Computed values

According to r2SCAN with spin–orbit coupling, MoFeB$_{2}$ in Amm2 has a MAE per unit volume of 0.59 MJ/m³, an E$_{MCA}$ of 0.14 meV per magnetic atom, an anisotropy field of 2.0 T, a κ (magnetic hardness) of 1.15, a theoretical maximum energy product of 110 kJ/m³ and a spin contribution to the magnetization of 0.74 T.
At the MACE-MPA-0 (machine-learned potential) level, ordered Hf$_{1.5}$Zr$_{1.5}$ZnO in Cm shows a cell volume per atom of 16.7 Å³ per atom.
At the r²SCAN level, Gd$_{3}$Co$_{2}$Ge$_{4}$ in C2/m shows a formation energy from the elements of -0.69 eV/atom.
According to r²SCAN, Sr$_{2}$MgAu$_{2}$ in C2/m has a g(E$_{F}$) of 0.51 per eV per atom.
According to r²SCAN, TiNbAu$_{4}$ in P4/mmm has a titanium 3d density of states at the Fermi energy per eV per titanium atom of 1.24, a niobium 4d density of states at the Fermi energy per eV per niobium atom of 1.36 and a gold 5d density of states at the Fermi energy per eV per gold atom of 0.13.
At the r2SCAN+U+rVV10 level, Sr$_{4}$Mn$_{3}$O$_{8}$Cl$_{2}$ in I4/mmm (300 K) shows a lattice thermal conductivity of 5.3 W/(m·K), an isotope-pure lattice thermal conductivity (LTC) of 5.3 W/(m·K), a lattice thermal conductivity κ$_{L}$ for 100 nm grains of 4.2 W/(m·K), a lattice contribution to the thermal diffusivity of 2.1 mm²/s, a constant-volume volumetric heat capacity ρc_v of 2.47 MJ/(m³ K) and a heat-capacity-weighted anharmonic linewidth (% of frequency) of 2.5.
At the r2SCAN with HSE06 band edges level, a Mg-on-Na substitution in beta-NaBH$_{4}$ in P4$_{2}$/nmc (remark: further charges may be stable) shows a zero-phonon transition energy for hole capture by the q = -1 defect of 6.11 eV, a d$_{FC}$ (hole capture, initial charge state -1) of 1.52 eV, an average vibrational quantum for hole capture by a center of charge -1 of 49 meV, a lower bound on the electron–phonon coupling strength (Huang–Rhys S) for hole capture at defect charge -1 of 30.7, a classical hole capture barrier (q = -1) of 3.47 eV and an emission peak energy for radiative hole capture in charge state -1 of 4.59 eV.
According to r²SCAN, Pt$_{2}$PdIn in P2$_{1}$/m has an unscreened Drude plasma energy of 5.12 eV, a lowest bare plasma energy over all polarisations of 4.64 eV, a localized surface plasmon resonance quality factor −ε$_{1}$/ε$_{2}$ at 633 nm of 0.44, a solar absorptance α$_{s}$ (opaque) of 35 %, a luminous transmittance of a 10 nm thick film of 26 % and a hyperbolic bandwidth of 0.00 eV.
At the r2SCAN with spin–orbit coupling level, conduction-band electrons in In$_{2}$Se$_{2}$S in I4$_{1}$md shows a thermoelectric power at 900 K and a carrier density of 1e+18 cm⁻³ of -466 μV K⁻¹, a thermoelectric power at 900 K and a carrier density of 1e+19 cm⁻³ of -272 μV K⁻¹ and a thermoelectric power at 900 K and a carrier density of 1e+20 cm⁻³ of -110 μV K⁻¹.
According to r²SCAN, Hf2ZrPtAu2Al3 in Amm2 has a V$_{zz}$ at the Hf nucleus of -13.7 ×10²¹ V/m², a (V$_{xx}$ − V$_{yy}$)/V$_{zz}$ at the Hf site of 0.78, an abs(C$_{Q}$) for Hf of 1114 MHz, a highest Hf NQR frequency of 223 MHz, a V$_{zz}$ at the Zr nucleus of -6.17 ×10²¹ V/m² and a (V$_{xx}$ − V$_{yy}$)/V$_{zz}$ at the Zr site of 0.93.
According to r²SCAN, CePt$_{3}$Al$_{5}$ in Pnma has a g(E$_{F}$) of 0.45 per eV per atom.
According to PBEsol+DMFT, 1T-NbSe$_{2}$ in P-3m1 (+5.4% shear, axes [11-20] and [0001]) has a highest long-lived on-site d-electron moment in the paramagnetic (PM) phase of 0.186 μB, a highest instantaneous on-site magnetic moment of the d electrons of 1.715 μB and a ratio of the quasiparticle effective mass to the band mass of 1.137.
At the r²SCAN level, Sc$_{3}$CoGa$_{3}$Si$_{2}$ in P-62m shows a Drude plasma energy ħΩ_p of 2.95 eV, a square root of the mean-square Fermi velocity of 4.59 ×10⁵ m/s, an interconnect figure of merit ρλ of 27.0 ×10⁻¹⁶ Ω m², a minimum plasma energy ħω_p of 2.86 eV, a maximum Drude plasma frequency of 3.11 eV and a resistivity × MFP along the best axis of 21.5 ×10⁻¹⁶ Ω m².
At the GGA-PBEsol level, Sn$_{2}$TaNbO$_{7}$ in Cm shows a mean electronic dielectric constant ε$_{∞}$ of 6.600 and a n$_{avg}$ (long-wavelength limit, mean over directions) of 2.569.
At the r2SCAN+rVV10 level, Ba3Mg2Cu2Sb4 in P-3m1 shows a second-order elastic constant C$_{11}$ of 92.3 GPa, a second-order elastic constant C$_{12}$ of 28.3 GPa, a second-order elastic constant C$_{13}$ of 25.4 GPa, a second-order elastic constant C$_{33}$ of 75.2 GPa, a second-order elastic constant C$_{44}$ of 32.5 GPa and a second-order elastic constant C$_{14}$ of 4.3 GPa.
At the r²SCAN level, Mg$_{3}$IrPd$_{2}$ in Cmmm shows a calculated electronic band gap E$_{g}$ with SOC included of 0.00 eV.